At the r2SCAN level, Ba7In2Se6F8 in C2/m shows an ε∞ of 4.37, an ε_ion of 9.71, a refractive index n of 2.09, a n_max − n_min of 0.128, a sub-bandgap reflectance of 0.125 and a high-frequency polarizability α∞ of 70.5 Å³ per formula unit.
At the PET-OMat-S (machine-learned potential) level, Ta2WV2C5 in P3m1 shows a frequency of the lowest Γ-point optical mode (negative values denote imaginary frequencies) of 67.47 cm-1.
At the r2SCAN+U level, HfVO4 in P2/c shows a ratio of bulk to shear moduli (K/G) of 2.36, a speed of sound (longitudinal) of 6.96 km/s, a S-wave velocity VS of 3.62 km/s, a Debye sound velocity vD of 4.05 km/s, a Debye temp. of 555 K and a theoretical minimum κL of 1.7 W m⁻¹ K⁻¹.
At the r2SCAN+rVV10 level, MgAl2Se4 in R-3m shows a thermal pressure coefficient along the a axis at 300 K of 1.2 MPa/K, a compressive thermal stress along b per unit temperature rise in a fixed cell at 300 K of 1.2 MPa/K and a thermal pressure coefficient along the c axis at 300 K of 0.61 MPa/K.
At the r2SCAN+D4 level, Sb3Te2 in C2/m shows an E_exfol of 26.3 meV/Å^2.
According to rVV10, ZrMoS4 in Pmmn (ε = +3.6% along [100], all other strain components zero) has a frequency of the lowest Γ-point optical mode (negative values denote imaginary frequencies) of 22.73 cm-1.
According to r2SCAN+rVV10 with HSE06 band edges, BaS(100) (Fm-3m) deposited on YPtSb(110) (F-43m) has a VBO (BaS − YPtSb) of -2.36 eV and a CBO (BaS − YPtSb) of 0.0634 eV.
At the r2SCAN level, Hf4GaSi in I422 shows an intrinsic resistivity at 300 K of 27 micro-ohm cm.
At the HSE06 level, BiF4 in I41/amd shows a theoretical band gap of 0.0 eV.
According to HSE06, Cs3Ca2CuCl9 in C2/m has a largest absolute integrated magnetization in any Cu atomic sphere of 0.72 Bohr magnetons.
At the r2SCAN level, Ca3Zn2P4 in C2/m shows a phonon band centre of 196 cm-1, an equivalent Debye temperature for the first phonon frequency moment of 377 K, a max. phononic bandgap width of 90 cm-1, a zero-point vibrational energy of 36.5 meV/atom and a heat capacity per unit mass at constant volume and 298 K of 0.551 kJ/(kg K).
According to r2SCAN, BaZrWO6 in P-31c (for T = 300 K) has a third- to second-order force ratio F3/F2 in percent at classical thermal displacements of 15, a four-phonon scattering as a percentage of all scattering of heat-carrying phonons of 10 and a wave-like tunneling share of κL in percent of 13.